Simulation summary

At the r²SCAN+U level, triclinic F<sub>6</sub>MoSr [P-1, no. 2] shows an electron density of states mass of 18 m_e, an effective density of conduction states at 300 K of 2e+21 per cm³, a distance to the next conduction band of its spin of 1.07 eV, a hole density of states mass of 34 m_e, an effective density of valence states at 300 K of 5e+21 per cm³ and a distance to the next valence band of its spin of 0.00 eV.

According to r2SCAN, B2 AuLi has a mean Bader charge (Li) of 0.86 e and a mean Bader charge (Au) of -0.86 e.